C₄HN₅ [P2₁/c], +1.6% biaxial strain in the (010) plane by vdW-DF-cx -> calculated minimum direct band gap 4.064 eV